Task: estimate the HSE06 result for double perovskite Sr2ZnUO6 (remark: or more).
Answer: effective mass m* of electrons along the axis of smallest mass from the HSE06 hybrid functional 50 m_e and effective mass m* of electrons along the axis of largest mass from the HSE06 hybrid functional 50 m_e